DFT results

promethium bismuth plutonium oxide (PmBi2PuO8) in C2/m by DFT-r2SCAN => me* 27.00 m0